When Sc3Zn7Ga2 [R-3m] is calculated with r²SCAN, the mean Bader basin volume (Sc) is 12.8 Å³, the mean Bader basin volume (Zn) is 17.5 Å³ and the mean Bader basin volume (Ga) is 18.1 Å³.
When Bi1 F7 Ge1 [P21, #4] is calculated with r²SCAN, the energy of formation is -2.64 eV per atom.
We ran r²SCAN on Cr1 Cu1 S4 V1 [Imma, #74] and found that its energy of formation is -0.96 eV per atom.
We ran Eliashberg theory (on r2SCAN's linear response, with PBEsol's spin-orbit correction) on HfTa2N [P4/nmm] and found that its coherence length without defects in r2SCAN, with any correction for spin-orbit coupling is 167 nm, its product of λ and the phonons' mean square energy in r2SCAN, with any correction for spin-orbit coupling is 272 meV² and its logarithmic mean energy of the phonons that couple in r2SCAN, with any correction for spin-orbit coupling is 14.2 meV.
We ran r²SCAN on P1 Pt8 Y2 [Amm2, #38] and found that its elastic constant (C11) is 305 GPa, its elastic constant (C12) is 128 GPa, its elastic constant (C13) is 132 GPa, its elastic constant (C22) is 233 GPa, its elastic constant (C23) is 143 GPa and its elastic constant (C33) is 264 GPa.
When I6 Mg1 Pb2 [C2/m, #12] (+3% axial strain in the [010] direction) is calculated with HSE06+D3(BJ), the calculated smallest direct gap is 3.265 eV, the energy relative to the unstrained cell is 2.582 meV/atom and the uniaxial stress, positive in tension is 0.717 GPa.
When Nb4 O6 Sr1 [P4/mmm, #123] is calculated with r2SCAN+DMFT at 600 K, paramagnetic, the mass enhancement by DMFT is 1.12, the electronic heat capacity coefficient γ by DMFT, per formula unit is 7.2 mJ/(mol K²), the instantaneous local moment by DMFT is 1.557 μB, the lasting local moment by DMFT is 0.12 μB and the paramagnet's gap by DMFT is 0.0 eV.
We ran r2SCAN + spin-orbit coupling on ZnAs [Pbca] (remark: The undoped crystal's own electrons and holes change the coefficient by 10 μV/K or more up to 10¹⁸ per cm³ at 600 K and up to 10¹⁹ at 900 K, and the second set's often at heavier doping and lower temperature too. Those values hang on the gap, and on giving electrons and holes the same relaxation time. r2SCAN usually makes a gap too narrow. HSE06 gives these bands a gap of 0.90 eV) and found that its undoped Seebeck coefficient (a, 300 K) is -382 μV/K, its undoped Seebeck coefficient (a, 600 K) is -245 μV/K, its undoped Seebeck coefficient (a, 900 K) is -181 μV/K, its undoped Seebeck coefficient (b, 300 K) is -637 μV/K, its undoped Seebeck coefficient (b, 600 K) is -356 μV/K and its undoped Seebeck coefficient (b, 900 K) is -256 μV/K.
When LaAu2Al4Ge [P4/nmm] is calculated with r²SCAN, the interband ε2 (0.5 eV) is 53, the interband ε2 (0.75 eV) is 40, the interband ε2 (1 eV) is 25, the interband ε2 (1.25 eV) is 21, the interband ε2 (1.5 eV) is 17 and the interband ε2 (2 eV) is 17.
We ran Boltzmann equation in r2SCAN on Cu8 S6 Si1 [Pmn21, #31] and found that its mean width of the phonons, as a share of their frequency, in r2SCAN at 300 K is 30.0 %.
We ran r²SCAN on CaCoNp2N4 [Cmcm] and found that its magnetisation is 0.31 T and its spin polarisation at Fermi level is 100 %.
When amorphous Si42Mg34Sc24 oxide is calculated with r²SCAN (remark: a learned potential made the glass), the formation energy is -3.100 eV/atom.